DFT results

Calculations on Nb2MoRu in Fm-3m with r²SCAN yield a unit cell volume (Z = 4) of 258.9 Å³.

Calculations on SbI₃Cl₇F in No. 1 with SevenNet-0+D3(BJ) (machine-learned potential) yield a unit cell volume of 380.8 Å³ and a number of formula units Z of 1.

With r²SCAN+D4, we obtain for Y₂SiTe₄ in No. 166 a unit cell volume (hexagonal axes, 21 atoms) of 679.6 Å³.

Calculations on PdPtCl₆ in No. 2 with r²SCAN+rVV10 yield a unit cell volume (Z = 1) of 174.9 Å³ and a volume per atom of 21.86 Å³.

With r²SCAN+rVV10, we obtain for CuBS₂ in No. 92 a unit cell volume (Z = 4) of 234.1 Å³ and a volume per atom of 14.63 Å³.

Calculations on NaLiHfF6 in P312 with r²SCAN yield a unit cell volume of 108.3 Å³ and a number of formula units Z of 1.

With GGA-PBEsol, we obtain for CaPbTi₂O₆ in No. 25 a unit cell volume of 125.6 Å³ and a number of atoms in the cell of 10.

Calculations on SrPdNiZn₅ in No. 44 with r²SCAN yield a unit cell volume of 283.9 Å³, a number of formula units Z of 2 and a volume per atom of 17.74 Å³.

With rVV10, we obtain for C₇H₄Cl₂O in No. 4 a unit cell volume of 339.7 Å³ and a number of formula units Z of 2.

With MACE-MPA-0 (machine-learned potential), we obtain for CoCuPt in No. 194 a unit cell volume (6 atoms) of 79.64 Å³ and a volume per atom of 13.27 Å³.

Calculations on Hg₃ZnS₂Se₂ in No. 156 with MACE-MPA-0 (machine-learned potential) yield a unit cell volume (8 atoms) of 216.8 Å³ and a volume per atom of 27.10 Å³.

Calculations on TiTa2W3RuOs2Sn in P4/nmm with r²SCANh yield a unit cell volume (Z = 2) of 316.6 Å³.